Computed values

Compound & Symmetry & Functional & Remark & Result \\
\hline
trigonal ordered Mg$_{0.5}$Hg$_{0.5}$Se$_{0.75}$Te$_{0.25}$ & #156 & LDA & - & unit cell volume 229.2 Å³; number of atoms in the cell 8 \\
monoclinic Sr$_{2}$OsN$_{2}$ & #12 & r2SCAN & - & unit cell volume (Z = 4) 365.0 Å³ \\
monoclinic Ba$_{2}$AgAu$_{6}$ & #10 & r2SCAN & - & unit cell volume (Z = 3) 675.8 Å³ \\
hexagonal HfNiGa & #187 & PBE & - & unit cell volume (6 atoms) 95.40 Å³ \\
Hg2Zn4Se3Te3 & P3m1 & PBE & - & unit cell volume (12 atoms) 349.9 Å³ \\
orthorhombic TaSi & #62 & PBEsol & - & unit cell volume (8 atoms) 120.3 Å³ \\
trigonal TaSiC$_{2}$ & #156 & PBEsol & - & unit cell volume (Z = 2) 97.37 Å³; volume per atom 12.17 Å³ \\
cubic Zr$_{4}$Au$_{4}$Al$_{3}$Ga & #215 & HSE06 & - & unit cell volume 247.0 Å³; number of formula units Z 1 \\
rhombohedral Sr$_{3}$Lu(BO$_{3}$)$_{3}$ & #148 & r2SCAN & - & unit cell volume (hexagonal axes, 96 atoms) 1217 Å³ \\
tetragonal BaFeCO$_{2}$ & #123 & SevenNet-0 (machine-learned potential) & - & unit cell volume (5 atoms) 66.54 Å³ \\
tetragonal Ta$_{2}$Ir$_{2}$Al & #127 & r2SCAN & - & unit cell volume (10 atoms) 168.6 Å³ \\
rhombohedral ZnSb$_{2}$Se & #160 & rVV10 & doubtful: it relaxed to a cell whose proportions differ from the given one's by over 8% & unit cell volume (hexagonal axes, Z = 3) 360.4 Å³; volume per atom 30.03 Å³ \\
rhombohedral SrPdSb$_{2}$O$_{6}$ & #146 & LDA & - & unit cell volume (hexagonal axes) 417.4 Å³; number of atoms in the cell 30 \\
rhombohedral MgCaS$_{2}$ & #166 & PBEsol+D3(BJ) & - & unit cell volume (hexagonal axes, Z = 3) 228.3 Å³; volume per atom 19.03 Å³ \\
monoclinic MnTcO$_{4}$ & #14 & r2SCAN & - & unit cell volume 121.2 Å³; number of atoms in the cell 12 \\
tetragonal Ag$_{2}$CuSn & #123 & OFR2 & - & unit cell volume (Z = 1) 67.58 Å³ \\